Simulation summary

Compound & Space group & Theory & Result \\
\hline
PdPtSbPb & No. 156 & PBEsol & volume of the unit cell (Z = 1) 83.84 Å³ \\
Cu$_{3}$Ag$_{3}$Sn$_{4}$Si$_{6}$P$_{12}$ & No. 160 & r2SCAN & cell volume (hexagonal axes, 84 atoms) 1604 Å³ \\
CdHg$_{2}$SeTe$_{2}$ & No. 119 & HSE06 & cell volume (12 atoms) 399.5 Å³; volume per atom 33.29 Å³ \\
HgZn$_{5}$Te$_{6}$ & No. 8 & r2SCAN & volume of the conventional unit cell 710.3 Å³; number of atoms in the cell 24 \\
CsPbScCl$_{6}$ & No. 149 & r2SCAN+rVV10 & unit cell volume (Z = 1) 318.0 Å³; volume per atom 35.33 Å³ \\
CdZnTe$_{2}$ & No. 156 & r2SCAN & cell volume 126.3 Å³; number of formula units Z 1 \\
IrPt$_{3}$Cu$_{2}$In$_{2}$ & No. 69 & r2SCAN & unit cell volume 489.3 Å³; number of formula units Z 4 \\
Ta$_{2}$CSe$_{2}$ & No. 166 & rVV10 & volume of the unit cell (hexagonal axes, Z = 3) 269.1 Å³ \\